Computed values

Formula  Symmetry  Theory  Result
magnesium hafnate (MgHfO3)  R3c, #161  r2SCAN  mean static permittivity 15.8; mean polar phonon 81 meV; mean phonon 46 meV
Li7B18Cl  Amm2, #38  HSE06  theoretical band gap 1.9 eV
ZnAlPO  P1, #1  r2SCAN+rVV10  volume 16 Å³ per atom
C34H32CoN6O6  P-1, #2  r2SCAN+rVV10  shear modulus 7.3 GPa; Young's modulus 19.2 GPa; Poisson ratio 0.32; density 1.54 g/cm³; hydrostatic bulk modulus 15.3 GPa; universal anisotropy index 4.9
ruthenium oxide (RuO2)  P2_1/c, #14  r2SCAN  elastic constant (C46) -14.1 GPa
foordite tin niobate  -  HSE06+D3  theoretical least direct gap 2.66 eV
Zr2Co2Ni  C2/c, #15  r2SCAN  states at the Fermi level per eV per atom of its element (Zr 4d) 0.82; states at the Fermi level per eV per atom of its element (Co 3d) 0.63; states at the Fermi level per eV per atom of its element (Ni 3d) 0.71
CsAcVS4  P2_1/m, #11  r2SCAN+rVV10  energy above hull 48 meV/atom; cohesive energy 4.85 eV/atom; density 4.29 g/cm³; formation energy with spin-orbit coupling -1.729 eV/atom